[r2SCAN+rVV10] Y8Sn3AsTe4 (No. 166): states at the Fermi level per eV per atom of its element (Y 4d) = 0.30, states at the Fermi level per eV per atom of its element (Sn 5s) = 0.001, states at the Fermi level per eV per atom of its element (Sn 5p) = 0.14, states at the Fermi level per eV per atom of its element (As 4s) = 0.001, states at the Fermi level per eV per atom of its element (As 4p) = 0.036, states at the Fermi level per eV per atom of its element (Te 5s) = 0.001
[DFT-r2SCAN] AgZn4In (No. 216): states at the Fermi level per eV per atom of its element (Ag 4d) = 0.038, states at the Fermi level per eV per atom of its element (Zn 3d) = 0.007, states at the Fermi level per eV per atom of its element (In 5s) = 0.15, states at the Fermi level per eV per atom of its element (In 5p) = 0.24